Calculated properties

r2SCAN+rVV10 gives Ba(NH₃)₂S₂ [P1̄] a layer thickness between outermost atomic planes of 7.49 Å, an interlayer spacing in the crystal of 7.34 Å and a shortest interlayer contact distance d_min of 2.08 Å.
r2SCAN+U+rVV10 predicts that NiCo2O6 [C2/m] has a layer thickness between outermost atomic planes of 1.88 Å, a lattice strain on going from bulk to free-standing monolayer of -0.2 %, an interlayer spacing in the crystal of 4.37 Å and a shortest interlayer contact distance d_min of 2.97 Å.
r2SCAN+rVV10 gives MgCd2Br6 [C2/m] a layer thickness between outermost atomic planes of 3.17 Å, a lattice strain on going from bulk to free-standing monolayer of 0.0 %, an interlayer spacing in the crystal of 6.30 Å and a shortest interlayer contact distance d_min of 3.87 Å.
r2SCAN+rVV10 predicts that C9H6DyN3O7 [P-1] has a layer thickness between outermost atomic planes of 13.62 Å, an interlayer spacing in the crystal of 9.91 Å and a shortest interlayer contact distance d_min of 1.80 Å.
r2SCAN+rVV10 predicts that YHCl2 [P63/mmc] has a layer thickness between outermost atomic planes of 3.51 Å, a lattice strain on going from bulk to free-standing monolayer of 0.0 %, an interlayer spacing in the crystal of 6.48 Å and a shortest interlayer contact distance d_min of 3.67 Å.
r2SCAN+rVV10 predicts that Rb₂CeBr₈ [C2/m] has a layer thickness between outermost atomic planes of 3.77 Å, an interlayer spacing in the crystal of 5.49 Å and a shortest interlayer contact distance d_min of 3.75 Å.